Simulation summary

compound, space group, theory, twice the first moment of the Eliashberg function α²F(ω) [meV²], logarithmic moment ω_log of the Eliashberg spectral function at the r2SCAN level [meV]
Pd3B, "Pnma, No. 62", DFT (r2SCAN), 200, 17.4